Computed values

## periclase (MgO), H–H defect pair (H_i–H_i)
r2SCAN meta-GGA results
metastable (2+/+) charge transition level above the VBM: 3.41 eV
metastable (+/0) charge transition level above the VBM: 1.80 eV
metastable (−/2−) charge transition level above the VBM: 4.05 eV

## Mg8Pt2Sn (space group C2/m)
r2SCAN meta-GGA results
elastic stiffness C44: 44.1 GPa
elastic stiffness C55: 15.4 GPa
elastic stiffness C66: 31.8 GPa
elastic stiffness C15: -9.5 GPa
elastic stiffness C25: 3.4 GPa
elastic stiffness C35: -1.7 GPa

## Sr2Ca2Bi2O (space group I4/mmm)
r2SCAN with spin–orbit coupling results
remark: The undoped crystal's own electrons and holes change the coefficient by 10 μV/K or more up to 10¹⁸ per cm³ at 900 K, and the second set's often at heavier doping and lower temperature too. Those values hang on the gap, and on giving electrons and holes the same relaxation time. r2SCAN usually makes a gap too narrow. HSE06 gives these bands a gap of 0.75 eV
undoped Seebeck coefficient at 300 K in the density-of-states scattering model: -326 uV/K
undoped Seebeck coefficient at 600 K in the density-of-states scattering model: -241 uV/K
undoped Seebeck coefficient at 900 K in the density-of-states scattering model: -179 uV/K

## Cu2InAlSeS3 (space group P1), Li incorporated on the In sublattice (Li_In)
r2SCAN, against HSE06's band edges results
acceptor level position above E_v: 0.05 eV
ionization energy of the deepest defect level, measured from the nearer band edge: 0.43 eV

## PtP2S6 (space group C2)
r2SCAN+rVV10 shifted to the HSE06 gap results
refractive index at 589 nm normal to the ab plane: 3.21
index of refraction for a-polarized light (589 nm): 3.98
n_b(589 nm): 4.08

## HgZn3Se4 (space group Pmn21), hole transport
r2SCAN with spin–orbit coupling results
maximum power factor per unit relaxation time (PF/τ) at 600 K: 17 ×10¹⁰ W/(m K² s)
maximum power factor per unit relaxation time (PF/τ) at 900 K: 32 ×10¹⁰ W/(m K² s)

## K3NaP2O7 (space group C2221)
r2SCAN meta-GGA results
energy above the convex hull: 0.0 meV atom⁻¹
cohesive energy per atom: 4.77 eV/atom
density ρ: 2.58 g/cc

## C6H9N3S2 (space group P21)
rVV10 results
remark: doubtful
V/N: 12 Å3/atom